Simulation summary

According to r2SCAN meta-GGA, Cs₃(NH₃)₄H₃ (I4̄3d) has a mean atoms-in-molecules (AIM) basin volume for Cs of 37.5 Å3, a mean atoms-in-molecules (AIM) basin volume for N of 20.3 Å3 and a mean atoms-in-molecules (AIM) basin volume for H of 5.8 Å3.

According to r²SCAN+rVV10, amorphous Ge25Ga8Te67 (remark: a learned potential made the glass) has a mass density of 5.39 g cm⁻³.

At the r2SCAN meta-GGA level, IrGe (Pnma) shows a D(E) averaged from about 0.2 eV below to about 0.2 eV above E_F of 0.523 states/eV per atom, a Voigt–Reuss–Hill shear modulus of 69.72 GPa, a Hill-averaged Young's modulus of 185.8 GPa, a ν_VRH of 0.332, a longitudinal sound speed in the polycrystalline material of 4.443 km/s and a S-wave velocity of the polycrystalline material of 2.227 km/s.

At the r2SCAN meta-GGA level, rock-salt InN shows an electron DOS mass m_de of 0.091 m_e, a 300 K effective density of conduction-band states N_C of 6.9e+17 per cm³, an effective mass of holes of 0.56 m_e, a hole DOS effective mass of 11 m_e, a N_V (300 K) of 9.5e+20 per cm³ and a valence-band separation E_v1 − E_v2 of 0.00 eV.

At the r²SCAN+rVV10 with HSE06 band edges level, the Mg_{Sc} defect in ScSbTe₃ (Pnma) shows a (0/1−) level relative to the valence band maximum of 0.01 eV and a (0/1−) level's depth below the conduction band minimum of 1.14 eV.

At the r²SCAN+rVV10 level, the 193Ir Mössbauer parameters of La₄IrS₃ (I4/mmm) shows an isomeric shift of iridium referred to Ir metal of 3.58 mm/s.

At the r2SCAN meta-GGA level, ScCo2Ga (Fm-3m) shows an average vacancy-set energy of 0.61 eV.

According to r²SCAN+D3(BJ), Pt₃S₂Se₄ (P3̄m1) has a frequency of the lowest Γ-point optical mode (negative values denote imaginary frequencies) of 25.23 1/cm.

At the r2SCAN meta-GGA level, ErPdCu₄ (F4̄3m) shows a mean net atomic charge of Er from Bader analysis of 1.61 e, a mean net atomic charge of Pd from Bader analysis of -0.67 e and a mean net atomic charge of Cu from Bader analysis of -0.23 e.

According to PET-OMAD-S (machine-learned potential), CGe13Si2 (P3m1) has a volume of 21.0 Å³/atom.

According to r2SCAN meta-GGA, NpRh₂Ge₂ (I4/mmm) has a calculated band gap of 0.00 eV.

At the r2SCAN meta-GGA level, BaPd₂Sn₂ (C2/m) shows a ρλ product along the least favorable axis of 22.2 ×10⁻¹⁶ Ω m².

At the r²SCAN+rVV10 level, amorphous Ti50Al30Hf20 oxide (remark: a learned potential made the glass) shows a mean Z*_Al of 3.19 e, a mean Z*_Hf of 5.16 e, a mean Z*_O of -2.38 e and a mean Z*_Ti of 4.87 e.

At the r²SCAN+rVV10 level, the hexagonal NbN(101̄0)/MgO(100) interface (remark: this method failed a lab check: work of separation) shows an ideal work of separation (W_sep) of 2.20 J/m2.

At the HSE06 hybrid DFT level, Ga migration by the vacancy mechanism in TiO2 (I41/amd) (anatase, on Ti's site, paired with a vacancy of Ti, charge -5) (remark: The guest and the vacancy have formal charges of one sign, so they may repel, and be kept together only by the definition) shows an E_m along [0 1 0] of 2.12 eV and an energy of the highest saddle point for an impurity jump of 2.00 eV.

According to SCAN+rVV10, ordered InSb₀.₇₅As₀.₂₅ (Pm3̄m) has a volume of 26.3 Å³/atom.